{"formula": "Cs4BiMgCl3", "sg": "P4/nmm", "xc": "r2SCAN+rVV10", "E_form [eV atom⁻¹]": -1.74}
{"formula": "Ag4LiZn3", "sg": "Im-3m, #229", "xc": "PET-OMat-S (machine-learned potential)", "E_form [eV atom⁻¹]": -0.13}
{"formula": "TiFeH2", "sg": "Cmmm", "case": "no spin", "xc": "PBE", "E_form [eV atom⁻¹]": -0.28}
{"formula": "Nb4ReRu3", "sg": "Im-3m, #229", "xc": "PBE", "E_form [eV atom⁻¹]": -0.20}
{"formula": "AlPN2", "sg": "P2_1, #4", "xc": "r2SCAN", "E_form [eV atom⁻¹]": -0.85}
{"formula": "Ni2AgSn", "sg": "Fm-3m, #225", "xc": "PET-OMat-S (machine-learned potential)", "E_form [eV atom⁻¹]": -0.05}
{"formula": "CsKPt3Se4", "sg": "C2/c, #15", "xc": "r2SCAN+rVV10", "E_form [eV atom⁻¹]": -0.78}
{"formula": "GeBiSbSe4", "sg": "R3m, #160", "xc": "rev-vdW-DF2", "E_form [eV atom⁻¹]": -0.29}
{"formula": "Pd2TeCl2", "sg": "C2/c", "xc": "r2SCAN+rVV10", "E_form [eV atom⁻¹]": -0.57}
{"formula": "ZrSiO4", "sg": "I4_1/amd, #141", "measured": "formation enthalpy -2033.4 kJ/mol, or -3.5125 eV/atom (zircon, 298 K)", "xc": "r2SCAN", "E_form [eV atom⁻¹]": -3.42}
{"formula": "H5O2F", "sg": "P2_12_12, #18", "xc": "r2SCAN+rVV10", "E_form [eV atom⁻¹]": -1.21}
{"formula": "Na2Cr2TiO6", "sg": "Cm, #8", "xc": "r2SCAN+U", "E_form [eV atom⁻¹]": -2.54}
{"formula": "CaAuGe", "sg": "P6_3/mmc, #194", "xc": "r2SCAN", "E_form [eV atom⁻¹]": -0.72}
{"formula": "CuAlSi2As4", "sg": "I-42m, #121", "xc": "HSE06", "E_form [eV atom⁻¹]": -0.21}
{"formula": "TiBi", "sg": "P4/nmm, #129", "xc": "PBE", "E_form [eV atom⁻¹]": -0.18}
{"formula": "ZnBeSi2O6", "sg": "C222, #21", "xc": "r2SCAN", "E_form [eV atom⁻¹]": -2.72}